DFT results

DFT-LDA predicts that delafossite CuAlO2 (space group R-3m) has a calculated Eg of 2.14 eV.

DFT (r2SCAN) predicts that Cu2F3 (space group C2/c, monoclinic) has a ΔEf of -1.54 eV atom⁻¹.

r2SCAN+rVV10 with HSE06 band edges predicts that In2S3(001) (I41/amd) covered by BaSe3(001) (P-421m) has a valence-band edge of BaSe3 above that of In2S3 of -0.01 eV and a conduction-band edge of BaSe3 above that of In2S3 of -0.09 eV.

DFT (r2SCAN) predicts that LaOsH6 (space group R-3m, rhombohedral) (remark: doubtful: the result may have an error that comes from the set-up or the analysis) has a maximum atom-resolved spin moment of 0.440 μ_B.

hybrid DFT (HSE06) gives a S_Cd center in Cd3TeS2 (space group Fdd2, orthorhombic) (Wyckoff site 16b, x = 0.02, y = 0.08, z = 0.51) (remark: further charges may be stable) a (2+/+) level relative to the valence band maximum of 0.15 eV, a (2+/+) level's depth below the conduction band minimum of 1.52 eV, a (+/0) level relative to the valence band maximum of 0.25 eV, a donor ionization energy (+/0) of 1.42 eV, an acceptor ionization energy (0/-) of 1.32 eV and a (0/-) level's depth below the conduction band minimum of 0.35 eV.

DFT (r2SCAN) gives CuGaTeS (space group Cc, monoclinic) (remark: signs depend on the cell's orientation) a piezoelectric stress constant (e11) of -0.15 C/m2, a piezoelectric stress constant (e12) of -0.03 C/m2, a piezoelectric stress constant (e13) of -0.06 C/m2, a piezoelectric stress constant (e15) of 0.05 C/m2, a piezoelectric stress constant (e24) of -0.06 C/m2 and a piezoelectric stress constant (e26) of 0.04 C/m2.

r2SCAN with HSE06 band edges gives a Cl_O center in CaH2P2O7 (space group C2/c, monoclinic) (at (0.19, 0.17, 0.17), Wyckoff 8f, defect E_form minimized over allowed chemical potentials) a formation energy ΔEf with the Fermi level at the center of the bandgap of 2.52 eV.

r2SCAN+rVV10 gives the (110) surface of chalcopyrite BeSnAs2 (space group I-42d) a depth of the conduction band minimum below the vacuum level in semilocal DFT of 4.17 eV and a surface ionization potential (semilocal DFT) of 5.11 eV.

DFT (r2SCAN) predicts that ScAu4In (space group C2/m) has a single-crystal elastic constant C46 of -2.2 GPa.

DFT (r2SCAN) predicts that La3Ir8In (space group R3m) has an EFG Vzz (In) of -1.46 ×10²¹ V/m², an EFG asymmetry (In) of 0.00, a size of the In NMR quadrupolar coupling CQ of 27.2 MHz and a highest ν_NQR(In) of 4.54 MHz.

r2SCAN+rVV10 gives non-crystalline Si0.514N0.486:H (30 at.% H, mass density 2.530 g cm⁻³) (remark: a learned potential made the glass) a Young's modulus (Y) of 144.977 GPa, a mean bond length ⟨d⟩ of 1.776 Å, a formation energy per atom (E_form) of -0.618 eV atom⁻¹ and a P of 4.033 GPa.

r2SCAN + spin-orbit coupling predicts that Cu2InGaO4 (space group P-3m1, trigonal) (remark: The undoped crystal's own electrons and holes change the coefficient by 10 μV/K or more up to 10¹⁸ per cm³ at 600 K and up to 10¹⁹ at 900 K, and the second set's often at heavier doping and lower temperature too. Those values, of which some even have their sign reversed, hang on the gap, and on giving electrons and holes the same relaxation time. r2SCAN usually makes a gap too narrow. HSE06 gives these bands a gap of 1.86 eV) has an undoped electrical conductivity over relaxation time at 600 K of 0.0076 ×10¹⁸ per Ω m s and an undoped electrical conductivity over relaxation time at 900 K of 0.16 ×10¹⁸ per Ω m s.

DFT (r2SCAN) predicts that wurtzite CdSe (space group P63mc, hexagonal) (under uniaxial strain of +2% in the [1-100] direction, other dimensions fixed) has a strain-induced change in total energy of 2.123 meV per atom and a stress along the uniaxial loading direction (positive for tension) of 1.429 GPa.

DFT (r2SCAN) predicts that LiY4CuO8 (space group Cmmm) has an energy above the convex hull of 36 meV per atom, an atomization energy per atom of 6.29 eV atom⁻¹ and a crystal density of 5.41 g cm⁻³.

DFT (r2SCAN) predicts that Y3PdAu2 (space group P4/mmm, tetragonal) has an interband contribution to ε2 at 3 eV of 5.6 and an interband contribution to ε2 at 5 eV of 9.3.

hybrid DFT (HSE06) predicts that Au on Ga's site in amorphous Ga2O3 (mean over sites) (remark: this method failed its lab check; a learned potential made the glass) has a (+/0) level relative to the valence band maximum of 1.04 eV, a donor ionization energy (+/0) of 2.71 eV, an acceptor ionization energy (0/-) of 2.63 eV, a (0/-) level's depth below the conduction band minimum of 1.11 eV, a (-/2-) level relative to the valence band maximum of 2.69 eV and a (-/2-) level's depth below the conduction band minimum of 1.06 eV.

r2SCAN+U predicts that CaCo2O4 (space group I41/a) has an energy above the convex hull of 103 meV per atom and a crystal density of 4.76 g cm⁻³.

r2SCAN+rVV10 gives Eu2CdAs2 (space group Cmc21, orthorhombic) an interband contribution to ε2 at 3 eV of 12 and an interband contribution to ε2 at 5 eV of 8.5.

DFT (r2SCAN) predicts that MnScAlS4 (space group Imma, orthorhombic) (temp. 300 K) has a phonon frequency at which cumulative κ_lat reaches 50% of the total of 49 cm⁻¹ and a phonon frequency at which cumulative κ_lat reaches 90% of the total of 152 cm⁻¹.

an optimally tuned hybrid with spin-orbit coupling predicts that γ-Mg2GeO4 has a calculated Eg of 6.64 eV. In the lab, Mg2GeO4 (spinel, Fd-3m) shows an optical gap of 5.1 eV (film, spectroscopic ellipsometry).

DFT (r2SCAN) predicts that Nb2MoO8 (space group P1, triclinic) has an electron Fröhlich coupling constant of 2.36, an electron polaron stabilization energy of 210 meV and an average energy of the polar longitudinal-optic modes of 86 meV.

hybrid DFT (HSE06) predicts that KGeNbO5 (space group Pna21, orthorhombic) has a calculated Eg of 5.08 eV.

DFT (r2SCAN) gives Mg3Ta6O11 (space group P-3m1, trigonal) an electron DOS mass mde of 3.3 m₀, a NC (300 K) of 1.5e+20 per cm³, an E_CB2 − E_CB1 of 1.49 eV, a hole effective mass mh* of 2.2 m₀, a mdh* of 3.2 m₀ and a 300 K effective density of valence-band states NV of 1.4e+20 per cm³.

DFT (PBEsol) gives HfWTi2C4 (space group R3m, rhombohedral) (at the lattice parameters of TaWTi2C4) a lowest zone-center optical phonon frequency (negative if imaginary) of 101.6 cm⁻¹.

r2SCAN+rVV10 predicts that monolayer PtTeSe stacked on monolayer Mo0.75W0.25S2 has an interface binding energy of 16.15 meV/Å², an interlayer distance d of 3.363 Å and an interface dipole energy of 0.042 eV.

r2SCAN+rVV10 with HSE06 band edges gives Sm2O2S(01-11) (P-3m1) covered by SrN2O6(100) (Pa-3) (remark: 4f levels left out) a valence-band edge of SrN2O6 above that of Sm2O2S of -3.16 eV and a conduction-band edge of SrN2O6 above that of Sm2O2S of -1.31 eV.

diffusion Monte Carlo on cohesion (with LDA's fixed nodes) predicts that Ba2Sb2O7 (space group Imma, orthorhombic) has a DMC cohesive energy of 4.93 eV atom⁻¹.

DFT (PBEsol) predicts that scheelite SrWO4 (space group I41/a) (-3.6% biaxial strain in the (110) plane) has a calculated lowest direct bandgap of 4.087 eV.

DFT (r2SCAN) predicts that Co substituting for Fe (next to 4 Fe, 3 Ni and 5 Pt) in Fe5Pt4Ni4 (space group P-1) (1 in 10) has an average DOS within approximately ±0.4 eV of the Fermi level of 0.751 states/eV per atom, a spin polarization near the Fermi level of -66.42 %, a net spin magnetic moment per cell of 38.76 μ_B and a maximum atom-resolved spin moment of 3.263 μ_B.

DFT (r2SCAN) gives ν-SmBO3 a F_vib(50 K) of 93 meV per atom, a F_vib(100 K) of 91 meV per atom, a F_vib(200 K) of 83 meV per atom, a F_vib(298 K) of 68 meV per atom, a F_vib(600 K) of -9 meV per atom and a F_vib(1000 K) of -162 meV per atom.

r2SCAN+rVV10 with HSE06 band edges predicts that a V_Al center in ordered In0.5Al0.5As (space group R3m, rhombohedral) (remark: further charges may be stable) has a zero-phonon line for hole capture in charge state -1 of 0.75 eV, a reorganization energy for hole capture by the q = -1 defect of 0.18 eV, a ⟨ħω⟩ (h⁺ capture, initial q = -1) of 18 meV, a lower bound on the Huang–Rhys factor S for hole capture in charge state -1 of 10.0, a classical hole capture barrier (q = -1) of 0.47 eV and a PL peak position for radiative hole capture by the -1 charge state of 0.57 eV.

r2SCAN+rVV10 predicts that Tl4CdI6 (space group P4/mnc, tetragonal) has a max. phonon frequency of 161 cm⁻¹, a maximum longitudinal phonon frequency at the Gamma point of 160 cm⁻¹, a DOS-weighted average phonon frequency ωav of 58 cm⁻¹, a Debye temperature from the mean phonon frequency of 112 K, a maximum phonon gap width Δω_max of 43 cm⁻¹ and a zero-point energy (ZPE) of 10.8 meV per atom.